DFT results

According to r²SCAN, SmPdSb₂ [#129] has a R(450 nm) of 46 %, a R(550 nm) of 42 %, a R(633 nm) of 55 % and a R(650 nm) of 58 %.
At the r²SCAN level, ScV₃B₈ [#191] shows a R(450 nm) of 53 %, a R(550 nm) of 53 %, a R(633 nm) of 54 % and a R(650 nm) of 54 %.
According to r²SCAN, Ca₆Ag₁₆P [#229] has a R(450 nm) of 60 %, a R(550 nm) of 67 %, a R(633 nm) of 73 % and a R(650 nm) of 74 %.
According to r²SCAN, WRh₂Ir [#38] has a R(450 nm) of 64 %, a R(550 nm) of 62 %, a R(633 nm) of 61 % and a R(650 nm) of 60 %.
At the r2SCAN+rVV10 level, YSc₂Te₄ [#12] shows a R(450 nm) of 32 %, a R(550 nm) of 33 %, a R(633 nm) of 29 % and a R(650 nm) of 28 %.
According to r2SCAN+U, manganic fluoride [#221] has a R(450 nm) of 38 %, a R(550 nm) of 78 %, a R(633 nm) of 61 % and a R(650 nm) of 57 %.
At the r²SCAN level, Ag4Zn2Al3 [C2/m] shows a R(450 nm) of 72 %, a R(550 nm) of 71 %, a R(633 nm) of 69 % and a R(650 nm) of 69 %.
At the r²SCAN level, Ni₂CoS₄ [#74] shows a R(450 nm) of 49 %, a R(550 nm) of 52 %, a R(633 nm) of 52 % and a R(650 nm) of 51 %.